CuSnSeS2 (C2/m) (on the lattice of PdSnSeS2) was studied in rVV10, where its theoretical E$_{gap}$ equals 0.00 eV.

Within HSE06, SnSiC (No. 164) (-3% uniaxial strain along [1-100]) (remark: doubtful) is found to have a theoretical E$_{gap}$ of 0.24 eV.

VSb$_{3}$O$_{6}$(SO$_{4}$)$_{4}$ (No. 1) was studied in r2SCAN+rVV10, where its theoretical E$_{gap}$ equals 1.97 eV.

Within HSEsol, Cd$_{31}$PoSe$_{24}$S$_{8}$ (No. 8) is found to have a theoretical E$_{gap}$ of 1.01 eV.

the yttrium tantalum oxide YTa$_{3}$O$_{9}$ (No. 11) was studied in GW (G0W0@r2SCAN), where its theoretical E$_{gap}$ equals 5.25 eV.

CsBiO(SO$_{4}$) (No. 2) was studied in HSE06, where its theoretical E$_{gap}$ equals 5.08 eV.

Within r2SCAN, the niobium indium boride Nb$_{2}$InB (No. 194) is found to have a theoretical E$_{gap}$ of 0.00 eV.

the vanadium lead oxide VPbO$_{2}$ (No. 166) (+1% uniaxial strain along [1-100]) was studied in PBEsol+U, where its theoretical E$_{gap}$ equals 0.00 eV.

Ga$_{4}$Al$_{3}$NAs$_{6}$ (No. 160) was studied in HSE06, where its theoretical E$_{gap}$ equals 0.41 eV.

the magnesium titanium oxide Mg$_{6}$TiO$_{8}$ (No. 225) was studied in HSE06, where its theoretical E$_{gap}$ equals 5.47 eV.

the francium rhodium fluoride Fr$_{3}$RhF$_{6}$ (No. 225) was studied in HSE06, where its theoretical E$_{gap}$ equals 4.68 eV.

Within HSE06, ordered Rb$_{0.5}$K$_{1.5}$PtAs (No. 6) is found to have a theoretical E$_{gap}$ of 0.00 eV.

ordered Mg$_{0.5}$Zn$_{0.5}$O (No. 160) (+2% biaxial strain in the (0001) plane) was studied in GW (G0W0@PBE), where its theoretical E$_{gap}$ equals 3.30 eV. Experiment gives Mg0.5Zn0.5O (alloy) a band gap of 4.5 eV (film).

Within PBE0, MgHgBeS3 (P3m1) is found to have a theoretical E$_{gap}$ of 2.94 eV.

SnPbCd$_{2}$Br$_{4}$I$_{4}$ (No. 2) (+2.25% biaxial strain in the (100) plane, other dimensions held) was studied in B3LYP, where its theoretical E$_{gap}$ equals 3.26 eV.

the lanthanum silver bromide LaAgBr$_{4}$ (No. 12) was studied in r2SCAN+rVV10, where its theoretical E$_{gap}$ equals 2.69 eV.